Q: What does r²SCAN+rVV10 give for CsCuHg₂Si₂Te₆ in P1̄?
A: The ρ_calc is 5.57 g/cc and the atomisation energy per atom is 2.89 eV atom⁻¹.

Q: What does r²SCAN give for Fe₃Pd₄ in C2/m?
A: The ρ_calc is 10.08 g/cc, the decomposition energy (negative if stable) is 33 meV atom⁻¹, the atomisation energy per atom is 4.44 eV atom⁻¹ and the total density of states (TDOS) at E_F is 0.52 per eV per atom.

Task: estimate the r²SCAN result for Pd₃Bi₂S₂ in I2₁3.
Answer: volume-normalized absorption cross section of a small nanosphere in water (400–700 nm) 16 μm²/μm³ and volume-normalized absorption cross section of a small nanosphere in water (700–1350 nm) 5.7 μm²/μm³

Task: estimate the r²SCAN result for YNb₃O₉ in C2/c.
Answer: shear modulus 12 GPa and Young's modulus (Y) 29 GPa

Q: What does r²SCAN give for YRhCuAu in Pmmm?
A: The maximum ρλ over the transport axes is 37.9 ×10⁻¹⁶ Ω m².

Q: What does r²SCAN+rVV10 give for Rb₂YBiTe₄ in P2/m?
A: The energy above the ground-state hull is 3 meV atom⁻¹, the atomisation energy per atom is 3.51 eV atom⁻¹, the ρ_calc is 5.41 g/cc and the formation energy E_f calculated with spin–orbit coupling (SOC) is -1.153 eV atom⁻¹.

Q: What does r²SCAN give for sodium orthoplumbate in P1̄?
A: The NN Pb–O separation is 2.05 Å and the NN Na–O separation is 2.28 Å.

Task: estimate the r²SCAN result for HfZr₅In₂ in Pbam.
Answer: Im ε_inter at ħω = 0.5 eV 63, Im ε_inter at ħω = 0.75 eV 64, Im ε_inter at ħω = 1 eV 51, Im ε_inter at ħω = 1.25 eV 40, Im ε_inter at ħω = 1.5 eV 30 and Im ε_inter at ħω = 2 eV 21

Task: estimate the r²SCAN result for Mg₃Hf₃Ir₃In₂Ga in Imm2.
Answer: formation energy -0.55 eV atom⁻¹

Q: What does r²SCAN give for ZnSiP in C2/m?
A: The 3d-projected electron count per Zn site in the occupied bands is 10, the E_F-referenced center of mass of the occupied Zn 3d partial DOS is -7.83 eV, the 3p-projected electron count per Si site in the occupied bands is 2.7, the E_F-referenced center of mass of the occupied Si 3p partial DOS is -4.78 eV, the 3p-projected electron count per P site in the occupied bands is 4.4 and the E_F-referenced center of mass of the occupied P 3p partial DOS is -3.84 eV.

Q: What does r²SCAN shifted to the HSE06 gap give for Ca₃P₆O₆N₈ in P3̄?
A: The threshold energy for direct absorption of 1 per micrometer is 6.37 eV, the calculated energy difference ΔE (absorption onset minus band gap) is 0.60 eV, the threshold energy for direct absorption of 10 per micrometer is 6.94 eV, the coefficient of direct absorption for 589 nm light is 0.00 per μm and the limiting efficiency of a 0.5-micrometre-thick solar cell based on the direct absorption spectrum is 0.0 %.

Task: estimate the r²SCAN result for Ba₃Mg₄In₂ in C2/m.
Answer: width of the hyperbolic region 0.00 eV and absorptive part ε_2 of the interband dielectric function averaged from 800 to 2500 nm 34

Task: estimate the r²SCAN result for TiMnGa₅ in P4/mmm.
Answer: DOS at the Fermi level 0.39 per eV per atom

Q: What does GGA-PBEsol give for barium hexafluorostannate in R3̄m (remark: without LO-TO splitting)?
A: The highest Γ-point phonon frequency is 565 1/cm.

Q: What does r²SCAN+rVV10 give for La₈GeP₃Te₄ in R3̄m?
A: The unscreened plasma energy of the conduction electrons is 3.30 eV, the smallest principal Drude plasma energy ħω_p is 2.79 eV, the lowest bulk plasmon energy is 1.12 eV, the spectral width of the transmission window above the plasmon is 0.00 eV, the solar absorptance at zero transmittance is 68 % and the T_lum (film thickness 10 nm) is 59 %.

Q: What does r²SCAN give for Mg2TiRh3 in Cmmm?
A: The R at λ = 450 nm is 50 %, the R at λ = 550 nm is 48 %, the R at λ = 633 nm is 50 % and the R at λ = 650 nm is 51 %.